Computed values

DFT (r2SCAN) predicts that BaMgAlGe2 in I-4m2 has a Ba 5p orbital occupancy per atom of 6.0, an occupied Ba 5p band center relative to the Fermi level of -13.66 eV, an Al 3p orbital occupancy per atom of 2.3, an occupied Al 3p band center relative to the Fermi level of -3.89 eV, a Ge 4s orbital occupancy per atom of 1.6 and an occupied Ge 4s band center relative to the Fermi level of -8.14 eV.